Simulation summary

- Zr4BiSbAs2 [P-6m2, no. 187]: r²SCAN product of resistivity and electron mean free path along the least favourable axis 56.8 ×10⁻¹⁶ Ω m²
- Zr6In2S [Fm-3m, no. 225]: r²SCAN shortest Zr–S distance 2.48 Å, shortest Zr–In distance 3.29 Å